First-principles data

With r²SCAN, we obtain for Pd15In4Bi in P4/mmm an optical reflectivity R at 450 nm of 63 %, an optical reflectivity R at 550 nm of 64 %, an optical reflectivity R at 633 nm of 65 % and an optical reflectivity R at 650 nm of 65 %.
With PET-MAD-S 1.6 (machine-learned potential), we obtain for CdLuAsS in R3m a B<sub>0</sub> of 51 GPa.
Calculations on RbAgYBr5 in C2/c with r²SCAN+rVV10 shifted to the HSE06 gap yield an E<sub>onset</sub> (direct absorption, α = 1/μm) of 4.48 eV, a computed excess of the optical onset over the energy gap of 0.23 eV, an E<sub>onset</sub> (direct absorption, α = 10/μm) of 4.80 eV, an absorption coefficient at 589 nm from direct transitions of 0.00 per μm and a η<sub>max</sub> of an ideal 0.5 μm thick solar cell (direct transitions only) of 0.0 %.
Calculations on BaPb<sub>2</sub>SrO<sub>4</sub> in Cmmm with MACE-MPA-0 (machine-learned potential) yield a B<sub>0</sub> of 80 GPa.